| Compound | Space group | Functional | Total magnetic moment [μB per formula unit] |
|---|---|---|---|
| TlScS2 | P63/mmc | r2SCAN | 0.00 |